With PBE+U, we obtain for SrSmCoO4 (space group Cmcm) a unit-cell volume (Z = 4) of 348.0 Å³.
With DFT (r2SCAN), we obtain for V<sub>2</sub>ScB<sub>2</sub>C (space group Cmmm, #65) a unit-cell volume of 123.0 Å³, a number of formula units Z of 2 and a volume per atom of 10.25 Å³.